DFT results

| formula | space group | system | functional | remark | result |
|---|---|---|---|---|---|
| CdSn2O2Br2 | - | ultrathin sheet | r²SCAN | - | electron affinity χ 3.26 eV |
| LaIrGe | Pnma | - | r²SCAN | - | ωp 3.18 eV; root mean square (RMS) electron velocity on the Fermi surface 3.85 ×10⁵ m/s; ρλ 20.7 ×10⁻¹⁶ Ω m²; smallest intraband plasma frequency 3.00 eV; Drude plasma energy (maximum over directions) 3.52 eV; resistivity–mean free path product along the best axis 17.9 ×10⁻¹⁶ Ω m² |
| BaC2S2O6F6 | C2/c | - | r2SCAN+rVV10 | - | lattice vibrational free energy at 50 K 94 meV/atom; lattice vibrational free energy at 100 K 90 meV/atom; lattice vibrational free energy at 200 K 78 meV/atom; lattice vibrational free energy at 298 K 59 meV/atom; lattice vibrational free energy at 600 K -30 meV/atom; lattice vibrational free energy at 1000 K -198 meV/atom |
| MnRuGe | P-62m | - | r²SCAN | - | logarithmic volume derivative of the magnetic moment 0.32; bulk modulus under hydrostatic loading 168 GPa |
| Ca3LaZn8 | R3m | - | r²SCAN | - | (ρλ)_max (worst transport axis) 19.2 ×10⁻¹⁶ Ω m² |
| SrCuVTe3 | P2_1/m | - | r2SCAN+rVV10 | - | unsigned on-site spin magnetic moment (V, w/ SOC) 2.27 Bohr magnetons; spin contribution to the total magnetic moment with SOC 2.16 μB per formula unit |
| DyFeGe2O7 | C2/m | - | r2SCAN+U | - | hole effective mass along b 6.2 mₑ; a-axis hole effective mass 14 mₑ; effective hole mass along the ab-plane normal 33 mₑ |
| P63/mmc Os(0001) on Pnma ScAlO3(100) | - | - | r2SCAN+rVV10 | this method failed a lab check: work of separation | work of separation 1.68 J/m² |
| BaSrPd2P2 | P-3m1 | - | r²SCAN | - | distance between the nearest palladium and phosphorus atoms 2.41 Å; distance between the nearest strontium and palladium atoms 3.27 Å; distance between the nearest barium and phosphorus atoms 3.40 Å |
| Ba2CaSnTe4 | P2/m | hole carriers | HSE06 with spin–orbit coupling | - | thermopower at 900 K for a doping level of 1e+18 cm⁻³ 732 μV K⁻¹; thermopower at 900 K for a doping level of 1e+19 cm⁻³ 534 μV K⁻¹; thermopower at 900 K for a doping level of 1e+20 cm⁻³ 337 μV K⁻¹; thermopower at 900 K for a doping level of 1e+21 cm⁻³ 144 μV K⁻¹ |
| Cr2Ni9Sb | P4/mmm | - | r²SCAN | - | unsigned on-site spin magnetic moment (Cr, w/ SOC) 2.57 Bohr magnetons; spin contribution to the total magnetic moment with SOC 4.98 μB per formula unit |
| ordered Sn0.3Si0.7 | I-4m2 | under uniaxial strain of -1.5% in the [110] direction | vdW-DF-cx | doubtful: the average over energy may be far from the value at the Fermi level itself, and can even change the other way | density of electronic states g(E) within roughly 0.2 eV on either side of the Fermi level 0.136 states/eV per atom |